Computed values

[AM05] half-Heusler HfNiSn (F-43m): G_iso = 85.1 GPa, Young's modulus of a randomly oriented polycrystal = 212 GPa, polycrystalline Poisson's ratio ν = 0.248, elastic modulus C11 = 267 GPa, elastic modulus C12 = 77.6 GPa, elastic modulus C13 = 77.6 GPa; vs measured: shear modulus 65.9 GPa (half-Heusler, isotropic polycrystal, printed as c44, RUS), Young's modulus 161.1 GPa (half-Heusler, polycrystal, hot-pressed, RUS), Poisson's ratio 0.223 (half-Heusler, polycrystal, hot-pressed)
[HSEsol] Na2Mg(CO3)2 (R-3): G_iso = 40.8 GPa, Young's modulus of a randomly oriented polycrystal = 103 GPa, polycrystalline Poisson's ratio ν = 0.270, elastic modulus C11 = 187 GPa, elastic modulus C12 = 49.3 GPa, elastic modulus C13 = 31.9 GPa
[revPBE+D3] bcc Ta: G_iso = 75.3 GPa, Young's modulus of a randomly oriented polycrystal = 202 GPa, polycrystalline Poisson's ratio ν = 0.340, elastic modulus C11 = 290 GPa, elastic modulus C12 = 170 GPa, elastic modulus C13 = 170 GPa; vs measured: shear modulus 68.65 GPa, Young's modulus 190 GPa, Poisson's ratio 0.3386 (cubic, 298 K), C11 267 GPa (single crystal, 300 K), C12 156 GPa (bcc)
[PBE+U] triclinic CuWO4 (P-1): G_iso = 42.3 GPa, Young's modulus of a randomly oriented polycrystal = 107 GPa, polycrystalline Poisson's ratio ν = 0.271, elastic modulus C11 = 142 GPa, elastic modulus C12 = 88.9 GPa, elastic modulus C13 = 81.8 GPa
[optB86b-vdW] filled skutterudite PrRu₄P₁₂: G_iso = 102 GPa, Young's modulus of a randomly oriented polycrystal = 255 GPa, polycrystalline Poisson's ratio ν = 0.246, elastic modulus C11 = 304 GPa, elastic modulus C12 = 99.4 GPa, elastic modulus C13 = 99.4 GPa